Simulation summary

[PET-OMat-S (machine-learned potential)] Co4Mn3Ge (#139): compression modulus = 214 GPa
[r2SCAN+rVV10] SrCl2·2H2O (C2/c): compression modulus = 34 GPa
[PET-OMat-S (machine-learned potential)] HgScMg2 (#139): compression modulus = 52 GPa
[r2SCAN meta-GGA] Zn8Pd3Sr3 (#71): compression modulus = 47 GPa
[MACE-MPA-0 (machine-learned potential)] Cd2YSbO6 (#146): compression modulus = 139 GPa
[r2SCAN meta-GGA] FeMoTa4 (#123): compression modulus = 219 GPa
[r2SCAN+U] W3RbCl9 (#147): compression modulus = 8 GPa
[r2SCAN meta-GGA] Mn5Al2B2 (Cmce): compression modulus = 122 GPa
[r2SCAN+U] Y2CoS2O14Te2 (#2): compression modulus = 36 GPa
[r2SCAN meta-GGA] Ru7Hf4As6 (#229): compression modulus = 212 GPa
[r2SCAN meta-GGA] IrAgCaF6 (#163): compression modulus = 42 GPa
[r2SCAN meta-GGA] InB3O6 (#5): compression modulus = 93 GPa